| Formula | Symmetry | Method | Bulk modulus B<sub>0</sub> [GPa] |
|---|---|---|---|
| La<sub>2</sub>GeS | No. 166 | r2SCAN+rVV10 | 66 |